Calculated properties

compound & space group & method & result \\
\hline
Ge2 Ir1 Mn1 Sr2 & P-4m2, tetragonal & r2SCAN meta-GGA & volume of the unit cell (Z = 1) 150.3 Å³ \\
Co4 Ru1 Zr5 & P4/mmm, tetragonal & DFT (PBEsol) & volume of the unit cell 157.2 Å³; number of atoms in the cell 10; volume per atom 15.72 Å³ \\
Cu6 La5 & Cmmm, orthorhombic & r2SCAN meta-GGA & unit-cell volume 526.0 Å³; number of formula units Z 2 \\
Sr3SiO & Pnma & r2SCAN+rVV10 & unit cell volume (20 atoms) 506.4 Å³; volume per atom 25.32 Å³ \\
K1 Rh1 Sn3 & Pm-3m, cubic & r2SCAN meta-GGA & conventional cell volume 141.6 Å³; number of formula units Z 1; volume per atom 28.33 Å³ \\
Al1 Sr2 Zn7 & P-4m2, tetragonal & DFT-LDA & cell volume V 186.9 Å³; number of formula units Z 1 \\
YRh5 & F-43m & DFT (PBE) & unit-cell volume (Z = 4) 395.8 Å³ \\
Ca1 Cu2 O4 & I4_1/a, tetragonal & r2SCAN+U & volume of the conventional unit cell (Z = 4) 306.0 Å³; volume per atom 10.93 Å³ \\